[PET-OMAD-S (machine-learned potential)] Al3GaSb4 in P-43m, #215: unit-cell volume = 232.0 Å³, number of formula units Z = 1
[r²SCAN+U] Sr2MnFeO6 in Fm-3m, #225: unit-cell volume = 455.6 Å³, number of formula units Z = 4
[GGA-PBEsol] AlB2-type NbB2: unit-cell volume (Z = 1) = 27.29 Å³
[HISS] YCuIn in P-62m, #189: unit-cell volume = 190.4 Å³, number of formula units Z = 3
[GFN1-xTB (tight binding)] In2GaAlN4 in Cm, #8: unit-cell volume = 235.3 Å³, number of formula units Z = 2
[HSE06+D3(BJ)] Sn2S3Te in Pm, #6: unit-cell volume = 143.9 Å³, number of formula units Z = 1
[r²SCAN+D4] PtBiSb in P3m1, #156: unit-cell volume (3 atoms) = 76.26 Å³, volume per atom = 25.42 Å³
[r²SCAN] CeIn3S6 in P21/m: unit-cell volume = 448.6 Å³, number of atoms in the cell = 20, volume per atom = 22.43 Å³